| formula | symmetry | system | method | average volume per atom [Å³/atom] |
|---|---|---|---|---|
| RhNb3Te6 | P6_322, #182 | - | r²SCAN | 24.4 |
| Ca2BiI | P4/mmm, #123 | P2/m ordered phase, 67% dissimilar pairs | r²SCAN | 34.4 |